Simulation summary

At the r2SCAN level, Zr 3d core electrons in Ge4Zr5 (P41212, #92) (reference: zirconium, in space group 194) shows a binding energy EB (EF = 0) of 178.84 eV, a core-electron binding energy shift (ΔCEBE) of 0.04 eV, a ΔBE (initial-state contribution) of -0.02 eV and a final-state contribution to the CLS of 0.06 eV.

According to HSE06, Ge 3d5/2 core electrons in CrB-type GeSr has a binding energy EB (EF = 0) of 28.50 eV.

According to HSE06, the Au 4f7/2 core level of YAu2 (I4/mmm) has a binding energy EB (EF = 0) of 83.61 eV.

According to HSE06, C 1s core electrons in CN7Ta8 (Fm-3m, #225) has a binding energy EB (EF = 0) of 283.50 eV.

At the r2SCAN level, B 1s core electrons in AlB2-type B2Y (reference: ZrB2, in space group 191) shows a binding energy EB (EF = 0) of 186.65 eV, a core-electron binding energy shift (ΔCEBE) of -1.25 eV, a ΔBE (initial-state contribution) of -0.98 eV and a final-state contribution to the CLS of -0.26 eV.

At the r2SCAN level, Ge 3d core electrons in CoGaGe (P4/nmm, #129) (reference: germanium, in space group 227) shows a binding energy EB (EF = 0) of 28.91 eV, a core-electron binding energy shift (ΔCEBE) of -0.45 eV, a ΔBE (initial-state contribution) of -0.13 eV and a final-state contribution to the CLS of -0.31 eV.